We ran r2SCAN+rVV10 on C₆H₁₀N₄ (P2₁/c, #14) and found that its E_above_hull is 104 meV/atom, its cohesive energy per atom is 4.58 eV atom⁻¹ and its crystallographic density D_x is 1.53 g/cm^3. When Ti₄NbCo₅ intermetallic (P4/mmm, #123) is calculated with r2SCAN meta-GGA, the bulk modulus K is 166 GPa. We ran r2SCAN+rVV10 on C₁₄H₁₄F₆N₂O₆S₂ (P1̄, #2) and found that its energy offset between the first and second valence bands is 0.00 eV. We ran r2SCAN meta-GGA on lithium copper oxide (LiCuO₂) (C2/m, #12) (300 K) and found that its upper cut-off frequency enclosing 50% of the integrated spectral thermal conductivity κ(ω) for 100 nm grains is 164 cm⁻¹ and its upper cut-off frequency enclosing 90% of the integrated spectral thermal conductivity κ(ω) for 100 nm grains is 264 cm⁻¹. When SrMg3Ga2 (Immm) is calculated with r2SCAN meta-GGA, the Sr 4d partial density of states at the Fermi level per eV per Sr atom is 0.38, the Ga 4s partial density of states at the Fermi level per eV per Ga atom is 0.019 and the Ga 4p partial density of states at the Fermi level per eV per Ga atom is 0.61. We ran HSE06 + SOC on electrons in the conduction band of hafnium cobalt arsenide (HfCoAs) (Pnma, #62) and found that its Seebeck coefficient at 300 K and a carrier concentration of 1e+18 cm⁻³ is -39 μV/K, its Seebeck coefficient at 300 K and a carrier concentration of 1e+19 cm⁻³ is -41 μV/K, its Seebeck coefficient at 300 K and a carrier concentration of 1e+20 cm⁻³ is -52 μV/K and its Seebeck coefficient at 300 K and a carrier concentration of 1e+21 cm⁻³ is -23 μV/K. We ran r2SCAN meta-GGA on A-type lutetium sesquioxide and found that its hole effective mass in the ab plane is 1.9 m_0 and its c-axis hole effective mass is 0.76 m_0. When the (111) surface plane of Mg₂ZrSn intermetallic (P4/mmm, #123) is calculated with r2SCAN meta-GGA (remark: on (111), next to Mg and Zr), the energy of dissociatively adsorbed H₂ with adjacent fragments, using the r²SCAN functional is -1.92 eV.